First-principles data

NiPtIrTa [Pmmm]; PBEsol+DMFT; Sommerfeld coefficient 2.224 mJ/(mol K²)
Zn(NO3)2·2H2O [P21/c]; r2SCAN+rVV10; isochoric heat capacity C_V at T = 50 K 44 J/(mol K); isochoric heat capacity C_V at T = 100 K 104 J/(mol K); isochoric heat capacity C_V at T = 200 K 166 J/(mol K); isochoric heat capacity C_V at T = 298 K 207 J/(mol K); isochoric heat capacity C_V at T = 600 K 279 J/(mol K); isochoric heat capacity C_V at T = 1000 K 318 J/(mol K)
Sn3Ca7O2 [Cmmm]; r2SCAN; energy above the convex hull 90 meV atom⁻¹; E_coh 4.04 eV/atom; DOS at the Fermi level 0.34 per eV per atom; γ_band 9.6 mJ/(mol K²); volumetric mass density 3.94 g/cm3; ΔH_f (incl. SOC) -1.542 eV/atom
a-La16.7Nb12.3Ta4.3O66.7; r2SCAN+rVV10 (remark: a learned potential made the glass); vibrational entropy at 300 K 2.72 k_B per atom; zero-point vibrational energy 62.9 meV atom⁻¹
MgTi5O11 [Cmc21]; r2SCAN, harmonic, at constant volume; C_V(298 K) from r2SCAN harmonic phonons 313 J/(mol K)
AlTaTi [Pnma]; r2SCAN; energy above the convex hull 64 meV atom⁻¹; E_coh 5.70 eV/atom; DOS at the Fermi level 0.68 per eV per atom; γ_band 4.77 mJ/(mol K²); volumetric mass density 8.43 g/cm3; ΔH_f (incl. SOC) -0.284 eV/atom
Nb2MgO6 [P21/c]; r2SCAN; vib. entropy (50 K) 7.2 J/(mol K); vib. entropy (100 K) 30.6 J/(mol K); vib. entropy (200 K) 93.6 J/(mol K); vib. entropy (298 K) 151.2 J/(mol K); vib. entropy (600 K) 283.5 J/(mol K); vib. entropy (1000 K) 391.5 J/(mol K)
GeTeSe [Immm]; r2SCAN+rVV10; vib. entropy (50 K) 25.2 J/(mol K); vib. entropy (100 K) 55.5 J/(mol K); vib. entropy (200 K) 98.7 J/(mol K); vib. entropy (298 K) 126.6 J/(mol K); vib. entropy (600 K) 177.6 J/(mol K); vib. entropy (1000 K) 215.4 J/(mol K)